Calculated properties

When TaAuCoCd (I-4m2) is calculated with DFT-PBEsol, the density of states within about 0.4 eV of the Fermi energy is 0.613 states/eV per atom, the spin polarisation near the Fermi level is -18.23 % and the maximum local spin moment is 1.031 μB. When Ta<sub>3</sub>Nb (No. 123) is calculated with DFT (r2SCAN), the density is 14.63 g/cm3, the formation energy ΔE<sub>cp</sub> relative to the most competing phases is 7 meV/atom, the E<sub>coh</sub> per atom is 7.58 eV atom⁻¹ and the DOS(E<sub>F</sub>) is 1.27 per eV per atom. We ran HSE06+D3 on SiH4 (C2/c) (at 2 GPa) and found that its energy at which optical absorption first reaches 10 per micrometre is 7.709 eV, its reflectivity at 589 nm is 6.348 %, its optical constant n at 589 nm is 1.674, its k at 589 nm is 0.000, its optical constant n at 193 nm is 2.022 and its k at 193 nm is 0.000. We ran DFT (r2SCAN) on La<sub>2</sub>FeCo<sub>2</sub> (No. 71) and found that its lanthanum 5d occupation number per atom is 2.5, its centre of gravity of the occupied La 5d states with respect to the Fermi energy is -1.91 eV, its lanthanum 4f occupation number per atom is 0.2, its centre of gravity of the occupied La 4f states with respect to the Fermi energy is -1.33 eV, its iron 3d occupation number per atom is 6.7 and its centre of gravity of the occupied Fe 3d states with respect to the Fermi energy is -2.68 eV.